Calculated properties

Within r²SCAN, orthorhombic BaSrMg2Ag2 (space group Fmm2) is found to have a conventional cell volume of 721.5 Å³ and a number of formula units Z of 4. Within PBEsol, LiCuSn2 (space group P-3m1) is found to have a unit cell volume (4 atoms) of 83.44 Å³. rhombohedral Tl2TiTeO6 (space group R3) was studied in rev-vdW-DF2, where its unit cell volume (hexagonal axes) equals 522.0 Å³, its number of formula units Z equals 3 and its volume per atom equals 17.40 Å³. trigonal MgZnO2 (space group P-3m1) was studied in PBEsol, where its unit cell volume equals 114.6 Å³ and its number of formula units Z equals 3. Within HSE06, Heusler TiNi2Al is found to have a volume of the unit cell of 199.5 Å³ and a number of atoms in the cell of 16. orthorhombic MgNiTh2N4 (space group Pmm2) was studied in PBEsol, where its unit cell volume equals 117.0 Å³ and its number of atoms in the cell equals 8. rhombohedral Hg2AsI (space group R3m) was studied in LDA, where its unit-cell volume (hexagonal axes, Z = 3) equals 387.8 Å³ and its volume per atom equals 32.32 Å³. Within HSE06+D3, monoclinic Bi2Sb4S3Te6 (space group Cm) is found to have a unit-cell volume of 916.6 Å³ and a number of atoms in the cell of 30. Within r²SCAN, tetragonal ScAlN2 (space group P4/nmm) is found to have a unit cell volume (8 atoms) of 80.12 Å³. orthorhombic InAl3P3Sb (space group Pmm2) was studied in rev-vdW-DF2, where its unit cell volume (8 atoms) equals 193.9 Å³. Within r2SCAN+rVV10, orthorhombic SrCaCuSb2 (space group Cmc21) is found to have a unit cell volume (Z = 4) of 563.0 Å³. Within r²SCAN, tetragonal Co4ZnIn3 (space group P4/mmm) is found to have a unit cell volume of 110.9 Å³, a number of atoms in the cell of 8 and a volume per atom of 13.86 Å³.